First-principles data

Crystal & Symmetry & System & Theory & Surface energy γ [J m⁻²] \\
\hline
Ba₂Bi₂O₂S₃(010) surface & No. 12 & outermost layer Ba₂Bi₂O₂S₃, subsurface Ba₂Bi₂O₂S₃ & r2SCAN+rVV10 & 0.9 \\